DFT results

1. C-type yttrium oxide, pair made of an O vacancy and Y-site Ge: r²SCAN metastable (3+/2+) defect level above the top of the valence band 2.35 eV, metastable (2+/1+) defect level above the top of the valence band 1.48 eV, metastable (1+/0) defect level above the top of the valence band 3.54 eV, metastable (0/1−) defect level above the top of the valence band 3.56 eV
2. w-aluminum nitride, pair made of Al-site Y and N-site C: HSE06 metastable (3+/2+) defect level above the top of the valence band 0.71 eV, metastable (3+/2+) defect level below the bottom of the conduction band 4.89 eV, metastable (2+/1+) defect level above the top of the valence band 0.62 eV, metastable (2+/1+) defect level below the bottom of the conduction band 4.97 eV, metastable (1+/0) defect level above the top of the valence band 0.55 eV, metastable (1+/0) defect level below the bottom of the conduction band 5.05 eV
3. zinc-blende CdTe [F-43m], I on Te's site next to a vacancy of Cd: HSE06 metastable (1+/0) defect level above the top of the valence band 0.43 eV, metastable (1+/0) defect level below the bottom of the conduction band 1.08 eV, metastable (0/1−) defect level above the top of the valence band 0.19 eV, metastable (0/1−) defect level below the bottom of the conduction band 1.32 eV
4. hafnon (hafnium silicate), pair made of a Si vacancy and Hf-site Ti: r²SCAN (remark: Ti_Hf–v_Si(0) can rearrange into a lower defect; the host may rearrange around Ti_Hf–v_Si(0); Ti_Hf–v_Si can rearrange into a lower defect) metastable (0/1−) defect level above the top of the valence band 1.22 eV